A (001) slab of triclinic LiCa2Mg12Ni4AlO20 [P-1] was studied in band alignment (HSE06, as a correction to r²SCAN+U+rVV10), where its barrier for electrons from silicon by HSE06 at the most stable face equals 4.54 eV, its barrier for holes from silicon by HSE06 at the most stable face equals -0.72 eV and its limiting barrier from silicon by HSE06 equals -0.72 eV.